Simulation summary

Hg<sub>2</sub>Zn<sub>3</sub>Se<sub>4</sub>Te (space group R3m), at 6 GPa; Stillinger-Weber (force field); lowest optical phonon at the zone centre (negative if imaginary): 33.19 cm⁻¹
CoFe<sub>2</sub>O<sub>4</sub> (space group Imma); PBE; net moment: 0.43 μB per atom [expt.: CoFe2O4 (spinel, Fd-3m): saturation moment per atom = 0.529 μB (0 K)]
ruthenium aluminide (100) deposited on magnesium oxide (100); r²SCAN+rVV10 (remark: this method failed a lab check: work of separation); work of separation: 2.45 J/m²
skutterudite CoP<sub>3</sub>; PET-OMat (a learned potential that was trained on PBE), at its own relaxed structure and not DFT's; energy of formation: -0.52 eV per atom [expt.: formation enthalpy = -204.7 kJ/mol (298 K, relative to white phosphorus)]
monolayer arsenene on NbSe2; r²SCAN+rVV10 with HSE06 band edges (remark: this method failed a lab check: a barrier's change between two contacts, against spectra); electron barrier: 1.648 eV; hole barrier: 0.457 eV
Pd<sub>3</sub>Sn(110)/titanium dioxide (112) (I4<sub>1</sub>/amd) interface; r²SCAN+rVV10 with HSE06 band edges (remark: this method failed a lab check: a barrier's change between two metals on one substrate); electron barrier: 0.26 eV; hole barrier: 3.33 eV
Mg<sub>2</sub>Ga<sub>9</sub>Sn (space group P4/mmm); r2SCAN; states at the Fermi level per eV per atom of its element (Ga 4s): 0.11; states at the Fermi level per eV per atom of its element (Ga 4p): 0.27; states at the Fermi level per eV per atom of its element (Sn 5s): 0.098; states at the Fermi level per eV per atom of its element (Sn 5p): 0.31
LiTlZrCl<sub>6</sub> (space group P-31c); r²SCAN+rVV10; energy above hull: 31 meV/atom; cohesive energy: 3.95 eV/atom; density: 3.41 g/cm³; formation energy with spin-orbit coupling: -1.944 eV/atom